Simulation summary

* CaFe₂P₂ (space group I4/mmm, No. 139): r2SCAN meta-GGA unit cell volume (10 atoms) 160.4 Å³
* Rh₂Th (space group P6₃/mmc, No. 194): DFT (PBE) unit cell volume (Z = 2) 115.4 Å³
* HfTeW (space group P4/nmm, No. 129): r2SCAN meta-GGA unit cell volume 147.7 Å³, number of atoms in the cell 6, volume per atom 24.62 Å³
* InNi₇O₁₂ (space group Im-3, No. 204): CHGNet 0.3.0 (machine-learned potential) unit cell volume 382.5 Å³, number of formula units Z 2, volume per atom 9.563 Å³
* rubidium orthovanadate (space group I-42m, No. 121): LDA+U unit cell volume 336.0 Å³, number of atoms in the cell 16, volume per atom 21.00 Å³
* Ba₂CI₂N₂ (space group C2/m, No. 12): r2SCAN meta-GGA unit cell volume 421.2 Å³, number of formula units Z 2
* CdMg₃Te₄ (space group P-4m2, No. 115): r²SCAN+D3(BJ)-ATM unit cell volume 269.2 Å³, number of formula units Z 1, volume per atom 33.65 Å³
* platinum(IV) sulfide (space group Fd-3m, No. 227): r²SCAN+rVV10 unit cell volume 978.7 Å³, number of atoms in the cell 48
* GeMoSi₃V (space group Cm, No. 8): r2SCAN meta-GGA unit cell volume 161.1 Å³, number of formula units Z 2
* IrRh₅VW (space group Amm2, No. 38): DFT (PBEsol) unit cell volume (16 atoms) 218.0 Å³
* MoNiCu (space group P-6m2): DFT (PBEsol) unit cell volume 36.48 Å³, number of formula units Z 1
* LiRhScSn (space group F-43m, No. 216): DFT (PBE) unit cell volume (16 atoms) 272.3 Å³
* BiO₃Sb (space group Pnnm, No. 58): r²SCAN+rVV10 unit cell volume 350.0 Å³, number of atoms in the cell 20
* Cd₂S₃SeZn₂ (space group P3m1, No. 156): Stillinger-Weber (force field) unit cell volume 183.6 Å³, number of atoms in the cell 8, volume per atom 22.95 Å³
* AlAuO₈Se₂ (space group C2/m, No. 12): SevenNet-0 (machine-learned potential) unit cell volume 371.4 Å³, number of atoms in the cell 24
* Ga5Al3Bi8 (space group Amm2): DFT (PBEsol) unit cell volume (32 atoms) 1018 Å³